DFT results

AuGeSb (P2_13, #198)
functional: GGA-PBEsol
remark: doubtful
electronic density of states near the Fermi level (within about 0.4 eV): 0.372 states/eV per atom